Computed values

Compound & Space group & Theory & Result \\
\hline
antiperovskite Co3SnC & - & r2SCAN & density of states at the Fermi energy including spin-orbit interaction 0.33 per eV per atom \\
K2LiSb & R3m, #160 & optB88-vdW & lowest optical phonon frequency at Γ (imaginary shown as negative) 93.08 cm^-1 \\
Zn8GaAl6 & P-3, #147 & r2SCAN & real part of the relative permittivity at 633 nm -47; imaginary part of the dielectric function at 633 nm 28 \\
Ca7Cd3N2 & Cmmm, #65 & r2SCAN & Ca 3d projected DOS at the Fermi level (states/eV per Ca atom) 0.26; Cd 4d projected DOS at the Fermi level (states/eV per Cd atom) 0.003; N 2p projected DOS at the Fermi level (states/eV per N atom) 0.066 \\